Compound	Space group	System	Theory	Remark	Result	experimental value
Ruddlesden–Popper Sr3V2O7	-	-	r2SCAN+U	-	hydrostatic bulk modulus 146 GPa	-
Rh4S3OCl4	No. 156	-	rVV10	-	lowest optical phonon at the zone centre (negative if imaginary) 121.6 cm⁻¹	-
fcc Ag(100) grown on tetragonal Rb2HgO2(001), lattice match 2	-	-	r2SCAN+rVV10	this method failed a lab check: work of separation	work of separation 0.299 J/m²	-
antiferrodistortive SrTiO3	-	+1.5% (110) biaxial strain, out-of-plane dimension fixed	HSE06+BSE	-	binding energy of the lowest direct exciton 0.363 eV; refractive index at 589 nm with excitons 2.513	unstrained SrTiO3 (Pm-3m): refractive index 2.49 (average index)